Computed values

Calculations on CdHfF6 (Fm-3m, no. 225) with r²SCAN+D3(BJ)-ATM yield a conventional cell volume (Z = 4) of 598.1 Å³. With r²SCAN+rVV10, we obtain for Zr2CuP (Amm2, no. 38) a conventional cell volume of 135.7 Å³ and a number of formula units Z of 2.